Crystal	Symmetry	Theory	Orbital moments (spins along c, Au) [μB]	Orbital moments (spins along a, Au) [μB]
MnNi2Au	I4/mmm, #139	r2SCAN + spin-orbit coupling	0.024	0.030